compound & symmetry & case & theory & remark & result \\
\hline
orthorhombic Hf1 Ir2 Ti1 & Cmcm & - & DFT (r2SCAN) & - & unscreened Drude plasma frequency ħω_p 4.37 eV; smallest principal Drude plasma energy ħω_p 3.83 eV; lowest plasmon energy ħω_pl 14.48 eV; solar absorptance at zero transmittance 43 %; T_vis of a 10 nm film 21 %; width of the energy range where the principal components of Re ε differ in sign 0.00 eV \\
SiB glass (2.318 g/cc) & - & - & r2SCAN+rVV10 & a learned potential made the glass & harmonic cV at 100 K 0.273 kJ/(kg K); harmonic cV at 150 K 0.470 kJ/(kg K); harmonic cV at 200 K 0.636 kJ/(kg K); harmonic cV at 250 K 0.767 kJ/(kg K); harmonic cV at room temperature 0.869 kJ/(kg K); harmonic cV at 400 K 1.01 kJ/(kg K) \\
tetragonal Co1 Cr2 V3 & P4/mmm & - & DFT (r2SCAN) & - & fractional change in magnetic moment per fractional change in volume 4.49; bulk modulus −V(∂P/∂V) 163 GPa \\
Na2Tl7 & P-31m & - & DFT (r2SCAN) & - & DOS at the Fermi level (SOC included) 0.35 per eV per atom \\
SrIr2In2 & I4/mmm & - & DFT (LDA) & - & min. optical phonon freq. at Γ (imag. as negative) 76.74 cm-1 \\
γ-FeO(OH) & Cmc2_1 & temperature: 600 K & r2SCAN+U+rVV10 & - & single-grain lattice thermal conductivity κl (a axis, 100 nm grain) 7.8 W/(m K); phonon thermal conductivity in the b direction inside one 100 nm grain 2.1 W/(m K); lattice thermal conductivity along the c axis within a single 100 nm grain 8.0 W/(m K) \\
cubic Ba6 Ni25 S27 & Pm-3m & - & DFT (r2SCAN) & - & imaginary part of the interband dielectric function at 0.5 eV 53; imaginary part of the interband dielectric function at 0.75 eV 31; imaginary part of the interband dielectric function at 1 eV 19; imaginary part of the interband dielectric function at 1.25 eV 11; imaginary part of the interband dielectric function at 1.5 eV 9.8; imaginary part of the interband dielectric function at 2 eV 8.8 \\
rhombohedral Pd4 Ti3 & R-3 & - & DFT (r2SCAN) & - & occupation n_3d per Ti atom 2.7; occupied Ti 3d band centre relative to EF -2.27 eV; occupation n_4d per Pd atom 9.2; occupied Pd 4d band centre relative to EF -3.95 eV \\
orthorhombic Cu3 Pd1 Y4 & Pmm2 & - & DFT (r2SCAN) & - & reflectivity for light of wavelength 450 nm 44 %; reflectivity for light of wavelength 550 nm 55 %; reflectivity for light of wavelength 633 nm 60 %; reflectivity for light of wavelength 650 nm 62 % \\
Ba2AuSi & Cmcm & - & DFT (r2SCAN) & - & real part of the dielectric function at 633 nm 0.67; Im(ε) at 633 nm 7.3 \\
tetragonal As5 P1 Sr8 & I-4 & - & r2SCAN+rVV10 & - & avg. Bader charge (Sr) 1.38 e; avg. Bader charge (As) -1.83 e; avg. Bader charge (P) -1.91 e \\
Sr2Pd2Ag & C2/c & - & DFT (r2SCAN) & - & smallest palladium–palladium separation d_min 2.75 angstrom; dNN(Pd–Ag) 2.77 angstrom; dNN(Sr–Pd) 3.11 angstrom \\
monoclinic Ba6 Br5 Ga1 & C2/m & - & hybrid DFT (HSE06) & - & calculated bandgap energy 0.0 eV \\
Cs2GeB4S9 & C2 & - & hybrid DFT (HSE06) & - & calculated minimum direct band gap 3.33 eV; calculated Eg (with SOC) 3.17 eV \\
rhombohedral I2 Sc2 Si1 & R-3m & - & DFT (r2SCAN) & - & enthalpy of formation -1.2 eV per atom \\
FeCo3Mn4 & Im-3m & - & hybrid DFT (HSE06) & - & DOS near EF (about ±0.2 eV) 0.527 states/eV per atom; near-EF spin polarization -59.20 %; maximum local spin moment 3.901 Bohr magnetons \\